Computed values

vdW-DF-cx gives Hf6 Ir1 Pt1 (Pm-3) (remark: doubtful: it includes the strain energy of another functional's geometry) a ΔE_mix vs. Pm-3n Hf3Pt and Pm-3n Hf3Ir of 2.516 meV atom⁻¹.